| formula | functional | remark | minimum thermal conductivity κ_min at 300 K from the Cahill model [W m-1 K-1] | Cahill-Pohl lower limit to the thermal conductivity at high T [W m-1 K-1] | longitudinal speed of sound [km/s] | transverse sound velocity [km/s] |
|---|---|---|---|---|---|---|
| amorphous Hf64Ti36 oxide | r2SCAN+rVV10 | a learned potential made the glass | 1.0 | 1.2 | 5.17 | 2.81 |
| melt-quenched amorphous Si21.7Ti8.5Al3.7O66 | r2SCAN+rVV10 | a learned potential made the glass | 1.0 | 1.1 | 5.53 | 3.34 |
| melt-quenched amorphous C:H (72 at.% C and 28 at.% H, ρ = 2.498 g/cm³) | r2SCAN+rVV10 | a learned potential made the glass; the glass is under strong stress | 2.0 | 4.9 | 13.4 | 7.84 |
| melt-quenched amorphous SiBN:H (30 at.% Si, 7 at.% B, 31 at.% N and 32 at.% H, ρ = 2.419 g/cm³) | r2SCAN+rVV10 | a learned potential made the glass | 1.6 | 2.2 | 8.43 | 4.82 |
| melt-quenched amorphous germanium-selenium (14 at.% Ge and 86 at.% Se) | r2SCAN+rVV10 | a learned potential made the glass; its conductivities tend to be high | 0.23 | 0.23 | 2.03 | 1.07 |
| melt-quenched amorphous Ga26.9Zn7.3In3.3Sn3.3O59.2 | r2SCAN+rVV10 | a learned potential made the glass | 0.99 | 1.1 | 5.21 | 2.71 |
| amorphous B59N41 at 3.486 g/cm³ | r2SCAN+rVV10 | a learned potential made the glass; the glass is under strong stress | 1.9 | 5.9 | 15.5 | 9.32 |
| amorphous Zn80Ga20 oxide | r2SCAN+rVV10 | a learned potential made the glass | 0.93 | 1.0 | 5.13 | 2.47 |
| melt-quenched amorphous germanium-tellurium-sulfur (31 at.% Ge, 33 at.% Te and 36 at.% S) | r2SCAN+rVV10 | a learned potential made the glass; its conductivities tend to be high | 0.29 | 0.29 | 2.47 | 1.36 |
| melt-quenched amorphous SiC:H (26 at.% Si, 56 at.% C and 18 at.% H, ρ = 2.434 g/cm³) | r2SCAN+rVV10 | a learned potential made the glass | 1.7 | 2.6 | 9.90 | 5.85 |
| melt-quenched amorphous Hf13.7Ta12Ba8.5O65.8 | r2SCAN+rVV10 | a learned potential made the glass | 0.70 | 0.75 | 3.97 | 2.07 |
| melt-quenched amorphous Ti30.6Sr4.2O65.3 | r2SCAN+rVV10 | a learned potential made the glass | 1.1 | 1.3 | 6.04 | 3.17 |
| melt-quenched amorphous germanium-arsenic-tellurium (18 at.% Ge, 41 at.% As and 41 at.% Te) | r2SCAN+rVV10 | a learned potential made the glass; its conductivities tend to be high | 0.29 | 0.29 | 2.43 | 1.34 |
| melt-quenched amorphous SiN0.316 (ρ = 2.488 g/cm³) | r2SCAN+rVV10 | a learned potential made the glass | 1.2 | 1.5 | 8.24 | 4.84 |
| melt-quenched amorphous Hf32.7Si5.8O30.8N30.8 | r2SCAN+rVV10 | a learned potential made the glass | 0.94 | 1.0 | 4.99 | 2.58 |
| amorphous Si68H20N12 at 2.341 g/cm³ | r2SCAN+rVV10 | a learned potential made the glass | 1.2 | 1.5 | 7.56 | 4.30 |